r2SCAN+rVV10 run on Ag2HgGeTe4 (I-4) finished: vibrational entropy (50 K) = 96.0 J/(mol K), vibrational entropy (100 K) = 190.4 J/(mol K), vibrational entropy (200 K) = 313.6 J/(mol K), vibrational entropy (298 K) = 389.6 J/(mol K), vibrational entropy (600 K) = 527.2 J/(mol K), vibrational entropy (1000 K) = 628.8 J/(mol K)
PBEsol+DMFT run on RuAl (R-3m) finished: electronic heat capacity coefficient γ = 4.570 mJ/(mol K²)